DFT results

- Fe3CoP2 (space group Amm2): DFT-r2SCAN unit cell volume (Z = 6) 391.3 Å³, volume per atom 10.87 Å³
- HfNb3Si2C6 (space group P3m1): DFT-HSE06 unit cell volume (12 atoms) 156.9 Å³
- CuHfTe2 (space group P3m1): DFT-r2SCAN unit cell volume 101.1 Å³, number of atoms in the cell 4
- potassium aluminium hydride (space group I41/a): r²SCAN+rVV10 unit cell volume 350.2 Å³, number of formula units Z 4
- Sc2AuZnSi2 (space group P-6m2): HSEsol unit cell volume (6 atoms) 101.3 Å³, volume per atom 16.88 Å³
- Al2MnCu (space group P4/mmm): PET-OMat-S (machine-learned potential) unit cell volume 52.83 Å³, number of atoms in the cell 4, volume per atom 13.21 Å³
- Zr2WC2 (space group R3m): DFT-HSE06 unit cell volume (hexagonal axes, 15 atoms) 206.7 Å³
- stannite Cu2CdSiTe4: HSE06+D3 unit cell volume 428.2 Å³, number of atoms in the cell 16
- antifluorite magnesium stannide: DFT-r2SCAN unit cell volume 309.0 Å³, number of formula units Z 4, volume per atom 25.75 Å³
- ScAs3Se6 (space group R3m): r²SCAN+D3(BJ) unit cell volume (hexagonal axes, 30 atoms) 693.6 Å³, volume per atom 23.12 Å³
- Pb2ZrSnO6 (space group P4/mmm): DFT-r2SCAN unit cell volume (Z = 1) 140.1 Å³
- ScCoNiB2 (space group I-4m2): DFT-PBEsol unit cell volume (10 atoms) 98.90 Å³
- PdAu3 (space group I4/mmm): PET-OMAD-S (machine-learned potential) unit cell volume 130.0 Å³, number of atoms in the cell 8
- BaCoIn3 (space group Pm-3m): SevenNet-0 (machine-learned potential) unit cell volume 132.2 Å³, number of formula units Z 1
- Tl3Mn2F7 (space group I4/mmm): DFT-r2SCAN unit cell volume (24 atoms) 396.7 Å³
- Rh5Zn2In5 (space group Pmn21): r²SCAN+rVV10 unit cell volume (24 atoms) 387.1 Å³
- Fe5Pd3Pt2 (space group R-3m): MACE-MPA-0 (machine-learned potential) unit cell volume (hexagonal axes) 431.6 Å³, number of formula units Z 3
- Pd3In (space group Pm-3m): revPBE unit cell volume 67.75 Å³, number of atoms in the cell 4
- Sr4Bi2O (space group I4/mmm): r²SCAN+rVV10 unit cell volume 436.2 Å³, number of formula units Z 2
- Al3F11 (space group P21/c): DFT-r2SCAN unit cell volume 304.1 Å³, number of formula units Z 2
- BaZn2Sn2 (space group P4/nmm): DFT-PBE unit cell volume (Z = 2) 263.0 Å³
- In3Al4P4As3 (space group R3m): PET-MAD-S 1.6 (machine-learned potential) unit cell volume (hexagonal axes) 996.4 Å³, number of formula units Z 3, volume per atom 23.72 Å³
- CdZn2Se2Te (space group P3m1): DFT-PBEsol unit cell volume (Z = 1) 156.3 Å³
- Li4Ge2Se5S (space group P1): DFT-PBE unit cell volume 284.8 Å³, number of atoms in the cell 12